Computed values

compound & space group & case & functional & result \\
\hline
AlZnZr2 & I4/mmm & - & AM05 & N(E) within ~0.2 eV of EF 0.730 states/eV per atom; mean Fermi speed 4.213 10⁵ m/s \\
LaNiBi & F-43m & (100) surface, ending in LaBi over Ni, from the bulk band edges & hybrid DFT (HSE06) & conduction band minimum below the vacuum level 2.8 eV \\
MgZnTe2 & I-42d & +1% biaxial strain in the (110) plane & DFT (r2SCAN) & lowest optical-branch frequency at the BZ center (negative for an imaginary mode) 58.26 cm^-1 \\
C13H10ClNO3S & P-1 & - & hybrid DFT (HSE06) & calculated band gap Eg 4.6 eV \\